Computed values

perovskite ErLaO₃ by DFT (r2SCAN) -> lattice thermal conductivity along a at 300 K by the Boltzmann equation in r2SCAN 2.29 W/(m K), lattice thermal conductivity along b at 300 K by the Boltzmann equation in r2SCAN 2.18 W/(m K), lattice thermal conductivity along c at 300 K by the Boltzmann equation in r2SCAN 2.14 W/(m K), free path beyond which half of the heat is carried at 300 K by the Boltzmann equation in r2SCAN 24.5 nm, mean lattice thermal conductivity with one isotope of each element at 300 K by the Boltzmann equation in r2SCAN 2.21 W/(m K), share of the heat-carrying phonons' scattering that is by four-phonon collisions at 300 K by the Boltzmann equation in r2SCAN 23.9 %
GaTaO4 in C2/m by DFT (r2SCAN) -> lattice thermal conductivity along a at 300 K by the Boltzmann equation in r2SCAN 7.19 W/(m K), lattice thermal conductivity along b at 300 K by the Boltzmann equation in r2SCAN 11.54 W/(m K), lattice thermal conductivity along c at 300 K by the Boltzmann equation in r2SCAN 8.03 W/(m K), free path beyond which half of the heat is carried at 300 K by the Boltzmann equation in r2SCAN 65.4 nm, mean lattice thermal conductivity with one isotope of each element at 300 K by the Boltzmann equation in r2SCAN 9.03 W/(m K), share of the heat-carrying phonons' scattering that is by four-phonon collisions at 300 K by the Boltzmann equation in r2SCAN 5.8 %
CdBeSi₂P₄ in I-4 by DFT (r2SCAN) -> lattice thermal conductivity along a at 300 K by the Boltzmann equation in r2SCAN 20.57 W/(m K), lattice thermal conductivity along b at 300 K by the Boltzmann equation in r2SCAN 20.57 W/(m K), lattice thermal conductivity along c at 300 K by the Boltzmann equation in r2SCAN 19.59 W/(m K), free path beyond which half of the heat is carried at 300 K by the Boltzmann equation in r2SCAN 224.0 nm, mean lattice thermal conductivity with one isotope of each element at 300 K by the Boltzmann equation in r2SCAN 21.16 W/(m K), share of the heat-carrying phonons' scattering that is by four-phonon collisions at 300 K by the Boltzmann equation in r2SCAN 6.2 %
ZnCd₃O₄ in Pmn2₁ by DFT (r2SCAN) -> lattice thermal conductivity along a at 300 K by the Boltzmann equation in r2SCAN 6.54 W/(m K), lattice thermal conductivity along b at 300 K by the Boltzmann equation in r2SCAN 5.63 W/(m K), lattice thermal conductivity along c at 300 K by the Boltzmann equation in r2SCAN 8.20 W/(m K), free path beyond which half of the heat is carried at 300 K by the Boltzmann equation in r2SCAN 27.2 nm, mean lattice thermal conductivity with one isotope of each element at 300 K by the Boltzmann equation in r2SCAN 6.98 W/(m K), share of the heat-carrying phonons' scattering that is by four-phonon collisions at 300 K by the Boltzmann equation in r2SCAN 15.4 %
alpha-trizinc diphosphate by DFT (r2SCAN) -> lattice thermal conductivity along a at 300 K by the Boltzmann equation in r2SCAN 2.55 W/(m K), lattice thermal conductivity along b at 300 K by the Boltzmann equation in r2SCAN 2.42 W/(m K), lattice thermal conductivity along c at 300 K by the Boltzmann equation in r2SCAN 1.79 W/(m K), free path beyond which half of the heat is carried at 300 K by the Boltzmann equation in r2SCAN 18.3 nm, mean lattice thermal conductivity with one isotope of each element at 300 K by the Boltzmann equation in r2SCAN 2.21 W/(m K), share of the heat-carrying phonons' scattering that is by four-phonon collisions at 300 K by the Boltzmann equation in r2SCAN 27.0 %
Ba₃Si₂As₄ in C2/c by DFT (r2SCAN) -> lattice thermal conductivity along a at 300 K by the Boltzmann equation in r2SCAN 1.19 W/(m K), lattice thermal conductivity along b at 300 K by the Boltzmann equation in r2SCAN 0.97 W/(m K), lattice thermal conductivity along c at 300 K by the Boltzmann equation in r2SCAN 1.08 W/(m K), free path beyond which half of the heat is carried at 300 K by the Boltzmann equation in r2SCAN 19.8 nm, mean lattice thermal conductivity with one isotope of each element at 300 K by the Boltzmann equation in r2SCAN 1.15 W/(m K), share of the heat-carrying phonons' scattering that is by four-phonon collisions at 300 K by the Boltzmann equation in r2SCAN 13.0 %
LiHgVO4 in P-421m by r2SCAN+rVV10 -> lattice thermal conductivity along a at 300 K by the Boltzmann equation in r2SCAN 3.63 W/(m K), lattice thermal conductivity along b at 300 K by the Boltzmann equation in r2SCAN 3.63 W/(m K), lattice thermal conductivity along c at 300 K by the Boltzmann equation in r2SCAN 1.04 W/(m K), free path beyond which half of the heat is carried at 300 K by the Boltzmann equation in r2SCAN 12.6 nm, mean lattice thermal conductivity with one isotope of each element at 300 K by the Boltzmann equation in r2SCAN 2.78 W/(m K), share of the heat-carrying phonons' scattering that is by four-phonon collisions at 300 K by the Boltzmann equation in r2SCAN 21.3 %
alpha-aluminum(III) oxide in R-3c by DFT (r2SCAN) -> lattice thermal conductivity along a at 300 K by the Boltzmann equation in r2SCAN 34.66 W/(m K), lattice thermal conductivity along b at 300 K by the Boltzmann equation in r2SCAN 34.66 W/(m K), lattice thermal conductivity along c at 300 K by the Boltzmann equation in r2SCAN 38.18 W/(m K), free path beyond which half of the heat is carried at 300 K by the Boltzmann equation in r2SCAN 49.4 nm, mean lattice thermal conductivity with one isotope of each element at 300 K by the Boltzmann equation in r2SCAN 35.89 W/(m K), share of the heat-carrying phonons' scattering that is by four-phonon collisions at 300 K by the Boltzmann equation in r2SCAN 3.1 % [expt.: thermal conductivity = 0.3 W/(cm K) (corundum, in the basal plane, 298 K), thermal conductivity = 35 W/(m K) (sapphire, single crystal, along c, 311 K, high vacuum apparatus)]
MoLuO₄ in C2/c by DFT (r2SCAN) (remark: without scattering by spins) -> lattice thermal conductivity along a at 300 K by the Boltzmann equation in r2SCAN 5.36 W/(m K), lattice thermal conductivity along b at 300 K by the Boltzmann equation in r2SCAN 4.57 W/(m K), lattice thermal conductivity along c at 300 K by the Boltzmann equation in r2SCAN 5.58 W/(m K), mean lattice thermal conductivity with one isotope of each element at 300 K by the Boltzmann equation in r2SCAN 5.27 W/(m K), lattice thermal conductivity in its best direction at 300 K by the Boltzmann equation in r2SCAN 5.80 W/(m K)
GaGeO₃ in P-31m by DFT (r2SCAN) -> lattice thermal conductivity along a at 300 K by the Boltzmann equation in r2SCAN 30.01 W/(m K), lattice thermal conductivity along b at 300 K by the Boltzmann equation in r2SCAN 30.01 W/(m K), lattice thermal conductivity along c at 300 K by the Boltzmann equation in r2SCAN 20.05 W/(m K), free path beyond which half of the heat is carried at 300 K by the Boltzmann equation in r2SCAN 185.9 nm, mean lattice thermal conductivity with one isotope of each element at 300 K by the Boltzmann equation in r2SCAN 27.23 W/(m K), share of the heat-carrying phonons' scattering that is by four-phonon collisions at 300 K by the Boltzmann equation in r2SCAN 3.1 %
In₂GeTe in I-42d by DFT (r2SCAN) -> lattice thermal conductivity along a at 300 K by the Boltzmann equation in r2SCAN 5.71 W/(m K), lattice thermal conductivity along b at 300 K by the Boltzmann equation in r2SCAN 5.71 W/(m K), lattice thermal conductivity along c at 300 K by the Boltzmann equation in r2SCAN 5.16 W/(m K), free path beyond which half of the heat is carried at 300 K by the Boltzmann equation in r2SCAN 102.2 nm, mean lattice thermal conductivity with one isotope of each element at 300 K by the Boltzmann equation in r2SCAN 5.59 W/(m K), share of the heat-carrying phonons' scattering that is by four-phonon collisions at 300 K by the Boltzmann equation in r2SCAN 20.2 %
fergusonite lutetium orthotantalate in C2/c by DFT (r2SCAN) -> lattice thermal conductivity along a at 300 K by the Boltzmann equation in r2SCAN 6.79 W/(m K), lattice thermal conductivity along b at 300 K by the Boltzmann equation in r2SCAN 4.25 W/(m K), lattice thermal conductivity along c at 300 K by the Boltzmann equation in r2SCAN 6.57 W/(m K), free path beyond which half of the heat is carried at 300 K by the Boltzmann equation in r2SCAN 22.1 nm, mean lattice thermal conductivity with one isotope of each element at 300 K by the Boltzmann equation in r2SCAN 5.76 W/(m K), share of the heat-carrying phonons' scattering that is by four-phonon collisions at 300 K by the Boltzmann equation in r2SCAN 5.1 %
wurtz-kesterite copper zinc tin sulphide by DFT (r2SCAN) -> lattice thermal conductivity along a at 300 K by the Boltzmann equation in r2SCAN 9.08 W/(m K), lattice thermal conductivity along b at 300 K by the Boltzmann equation in r2SCAN 8.32 W/(m K), lattice thermal conductivity along c at 300 K by the Boltzmann equation in r2SCAN 8.61 W/(m K), free path beyond which half of the heat is carried at 300 K by the Boltzmann equation in r2SCAN 197.2 nm, mean lattice thermal conductivity with one isotope of each element at 300 K by the Boltzmann equation in r2SCAN 8.58 W/(m K), share of the heat-carrying phonons' scattering that is by four-phonon collisions at 300 K by the Boltzmann equation in r2SCAN 15.9 % [expt.: Cu2ZnSnS4 (I-4): thermal conductivity = 4.72 W/(m K) (300 K)]
inverse spinel Zn2SnO4 in Imma by r2SCAN+rVV10 -> lattice thermal conductivity along a at 300 K by the Boltzmann equation in r2SCAN 13.38 W/(m K), lattice thermal conductivity along b at 300 K by the Boltzmann equation in r2SCAN 16.35 W/(m K), lattice thermal conductivity along c at 300 K by the Boltzmann equation in r2SCAN 12.54 W/(m K), free path beyond which half of the heat is carried at 300 K by the Boltzmann equation in r2SCAN 155.7 nm, mean lattice thermal conductivity with one isotope of each element at 300 K by the Boltzmann equation in r2SCAN 14.38 W/(m K), share of the heat-carrying phonons' scattering that is by four-phonon collisions at 300 K by the Boltzmann equation in r2SCAN 6.0 %
BaZnAsF in P4/nmm by DFT (r2SCAN) -> lattice thermal conductivity along a at 300 K by the Boltzmann equation in r2SCAN 4.61 W/(m K), lattice thermal conductivity along b at 300 K by the Boltzmann equation in r2SCAN 4.61 W/(m K), lattice thermal conductivity along c at 300 K by the Boltzmann equation in r2SCAN 3.16 W/(m K), free path beyond which half of the heat is carried at 300 K by the Boltzmann equation in r2SCAN 23.5 nm, mean lattice thermal conductivity with one isotope of each element at 300 K by the Boltzmann equation in r2SCAN 4.15 W/(m K), share of the heat-carrying phonons' scattering that is by four-phonon collisions at 300 K by the Boltzmann equation in r2SCAN 7.1 %
ZnMg₄O₅ in C2/m by DFT (r2SCAN) -> lattice thermal conductivity along a at 300 K by the Boltzmann equation in r2SCAN 15.73 W/(m K), lattice thermal conductivity along b at 300 K by the Boltzmann equation in r2SCAN 21.17 W/(m K), lattice thermal conductivity along c at 300 K by the Boltzmann equation in r2SCAN 14.03 W/(m K), free path beyond which half of the heat is carried at 300 K by the Boltzmann equation in r2SCAN 52.4 nm, mean lattice thermal conductivity with one isotope of each element at 300 K by the Boltzmann equation in r2SCAN 16.89 W/(m K), share of the heat-carrying phonons' scattering that is by four-phonon collisions at 300 K by the Boltzmann equation in r2SCAN 8.2 %
Sn₃Sr₉N₂ in P-3m1 by DFT (r2SCAN) (remark: without scattering by electrons or spins; metallic, and in good metals electrons carry most of the heat; the lattice part leaves out scattering by electrons, so may be too high) -> lattice thermal conductivity along a at 300 K by the Boltzmann equation in r2SCAN 1.23 W/(m K), lattice thermal conductivity along b at 300 K by the Boltzmann equation in r2SCAN 1.23 W/(m K), lattice thermal conductivity along c at 300 K by the Boltzmann equation in r2SCAN 1.02 W/(m K), mean lattice thermal conductivity with one isotope of each element at 300 K by the Boltzmann equation in r2SCAN 1.16 W/(m K), lattice thermal conductivity in its best direction at 300 K by the Boltzmann equation in r2SCAN 1.23 W/(m K)